compound; symmetry; functional; result
monoclinic CsBaSbSe4; P2_1/m; DFT-PBE; "unit cell volume 548.9 Å³; number of atoms in the cell 14"
tetragonal SrAuGa6; P4/mmm; optB88-vdW; unit cell volume (Z = 1) 171.9 Å³
ZnTe; R-3m; rVV10; unit cell volume (hexagonal axes, 12 atoms) 345.9 Å³
zinc-blende InBi; -; DFT-PBEsol; "unit cell volume 301.0 Å³; number of formula units Z 4"